niobium digermanide(311) surface (Fddd) was studied in r2SCAN, where its work function equals 4.34 eV. Within r2SCAN, V4Cr2Ga (R-3m) is found to have an absorption of a small sphere in water (400 to 700 nm) of 8.9 μm²/μm³ and an absorption of a small sphere in water (700 to 1350 nm) of 4.0 μm²/μm³. A small electron polaron in Sr3AlAs3 (Cmce) was studied in r2SCAN+rVV10 (remark: no self-trapped carrier was found), where its trapping energy equals 0.00 eV. MnGa2S4 (I-4) was studied in r2SCAN, where its mean on site force constant (Mn) equals 112 N/m, its mean on site force constant (Ga) equals 183 N/m and its mean on site force constant (S) equals 147 N/m. NiCu6Au (P4/mmm) was studied in r2SCAN, where its mean Bader charge (Ni) equals -0.07 e, its mean Bader charge (Cu) equals 0.11 e and its mean Bader charge (Au) equals -0.57 e. Within HSE06 with spin–orbit coupling, the ZnTe–Cd0.375Mg0.625Se heterointerface, (001) orientation, at the in-plane lattice constant of ZnTe is found to have an electron barrier from the first layer into the second of -0.766 eV, a hole barrier from the first layer into the second of 1.287 eV, a calculated first layer's gap of 1.989 eV and a calculated second layer's gap of 2.510 eV. Within HSE06 with spin–orbit coupling, the InP–Cd0.3125Mg0.6875S0.125Se0.875 heterointerface, (110) orientation, at the in-plane lattice constant of InP is found to have a hole barrier from the first layer into the second of 1.024 eV, a calculated first layer's gap of 1.384 eV and a calculated second layer's gap of 2.750 eV. InTaF6(110) surface (Fm-3m) (outermost layer 2 F, subsurface InTaF2, from the bulk band edges) was studied in HSE06, where its surface electron affinity equals 2.98 eV. Within the study of a defect in DD-RSH-CAM (with r2SCAN+rVV10's lattice and size correction), a tellurium monovacancy in LiInSiTe4 (P2221) is found to have a defect's donor level by DD-RSH-CAM, below the conduction-band bottom of 1.82 eV, a defect's acceptor level by DD-RSH-CAM, above the valence-band top of 1.81 eV and a distance of the anion vacancy's deepest level from a band edge, by DD-RSH-CAM of 0.62 eV. Hf2CuP (P21/m) was studied in r2SCAN, where its interband ε2 (0.5 eV) equals 36, its interband ε2 (0.75 eV) equals 30, its interband ε2 (1 eV) equals 20, its interband ε2 (1.25 eV) equals 16, its interband ε2 (1.5 eV) equals 15 and its interband ε2 (2 eV) equals 13. Within r2SCAN with spin–orbit coupling, negative charge carriers (e⁻) in palladium selenite (P21/m) (remark: The undoped crystal's own electrons and holes change the coefficient by 10 μV/K or more up to 10¹⁸ per cm³ at 900 K, and the second set's often at heavier doping and lower temperature too. Those values hang on the gap, and on giving electrons and holes the same relaxation time. r2SCAN usually makes a gap too narrow. HSE06 gives these bands a gap of 2.80 eV) is found to have a Seebeck coefficient at 300 K (doping 1e+18 per cm³) of -650 μV/K, a Seebeck coefficient at 300 K (doping 1e+19 per cm³) of -453 μV/K, a Seebeck coefficient at 300 K (doping 1e+20 per cm³) of -263 μV/K and a Seebeck coefficient at 300 K (doping 1e+21 per cm³) of -116 μV/K. calcium squarate (I41/amd) was studied in r2SCAN, where its energy of formation equals -1.23 eV/atom.